DFT results

[r2SCAN with HSE06 band edges] Rb2Na3ReO6 (space group C2/m), N on O's site, site 8j at 0.22 0.37 0.7: unpaired electrons (charge +3) = 0.00, unpaired electrons (charge +2) = 1, unpaired electrons (charge +1) = 0.00, unpaired electrons (charge 0) = 1, unpaired electrons (charge -1) = 0.00
[r2SCAN with HSE06 band edges] perovskite CaZrS3 (space group Pnma), Eu_Ca (remark: Its formation energy is below zero at every Fermi level, so either the crystal takes up this defect in bulk, or a competing phase that would limit it isn't listed): unpaired electrons (charge +1) = 6, unpaired electrons (charge 0) = 7
[r2SCAN with HSE06 band edges] Sr3Al3Ge2SbO14 (space group P321), W_Sb: unpaired electrons (charge +1) = 0.00, unpaired electrons (charge 0) = 1, unpaired electrons (charge -1) = 2
[r2SCAN with HSE06 band edges] YOF (space group P2_1/c), Hf_Y: unpaired electrons (charge +1) = 0.00, unpaired electrons (charge 0) = 1, unpaired electrons (charge -1) = 0.00
[r2SCAN with HSE06 band edges] CaAl2SiO6 (space group Cc), Ti_Al, site 4a at 0.3 0.4 0.97 (remark: further charges may be stable): unpaired electrons (charge +1) = 0.00, unpaired electrons (charge 0) = 1, unpaired electrons (charge -2) = 1
[r2SCAN with HSE06 band edges] fergusonite LuNbO4, Cl_O, site 8f at 0.17 0.29 0.66 (remark: further charges may be stable): unpaired electrons (charge +1) = 0.00, unpaired electrons (charge 0) = 1, unpaired electrons (charge -1) = 0.00
[r2SCAN with HSE06 band edges] HfTiO4 (space group P-1), Nb_Ti: unpaired electrons (charge +1) = 0.00, unpaired electrons (charge 0) = 1
[r2SCAN+rVV10 with HSE06 band edges] Si2Se3S (space group Cm), P_Si: unpaired electrons (charge +1) = 0.00, unpaired electrons (charge 0) = 1, unpaired electrons (charge -1) = 0.00
[r2SCAN with HSE06 band edges] Sr2Bi2O2S3 (space group C2/m), F_O: unpaired electrons (charge +1) = 0.00, unpaired electrons (charge 0) = 1, unpaired electrons (charge -1) = 0.00
[r2SCAN with HSE06 band edges] RbYO2 (space group R-3m), O vacancy (remark: further charges may be stable): unpaired electrons (charge +2) = 0.00, unpaired electrons (charge +1) = 1, unpaired electrons (charge 0) = 0.00
[r2SCAN+rVV10 with HSE06 band edges] CsAsSe2 (space group Pbca), Ba_Cs: unpaired electrons (charge +1) = 0.00, unpaired electrons (charge 0) = 1, unpaired electrons (charge -1) = 0.00
[r2SCAN with HSE06 band edges] Ba4AgAuO6 (space group Cmcm), K_Ba, site 8e at 0.35 0 0 (remark: further charges may be stable): unpaired electrons (charge 0) = 1, unpaired electrons (charge -1) = 0.00